{"formula": "Al3Cu2La", "sg": "P6/mmm, No. 191", "xc": "rMS-RPBEl", "cell volume V (Z = 1) [Å³]": 106.6}
{"formula": "InPb2Br3Cl2", "sg": "I4cm, No. 108", "xc": "r²SCAN+rVV10", "unit cell volume (Z = 4) [Å³]": 934.7, "volume per atom [Å³]": 29.21}
{"formula": "TiCl4 (titanium tetrachloride)", "sg": "P2_1/c, No. 14", "xc": "rVV10", "cell volume [Å³]": 566.0, "number of formula units Z": 4}
{"formula": "SnBi2CaO6", "sg": "R3, No. 146", "xc": "r2SCAN", "volume of the conventional unit cell (hexagonal axes) [Å³]": 444.9, "number of atoms in the cell": 30}
{"formula": "V3S4 (trivanadium tetrasulfide)", "sg": "C2/m, No. 12", "xc": "PET-OMat-S (machine-learned potential)", "remark": "not the ground state", "unit-cell volume (14 atoms) [Å³]": 217.2, "volume per atom [Å³]": 15.51}
{"formula": "Al3TlTe5", "sg": "P2_1, No. 4", "xc": "r2SCAN", "unit-cell volume (18 atoms) [Å³]": 623.3}
{"formula": "dhcp La", "sg": "P63/mmc", "xc": "r2SCAN", "volume of the conventional unit cell [Å³]": 149.1, "number of atoms in the cell": 4, "volume per atom [Å³]": 37.27}
{"formula": "Sc3InN4", "sg": "C2/m", "xc": "PBE", "unit cell volume [Å³]": 190.6, "number of formula units Z": 2}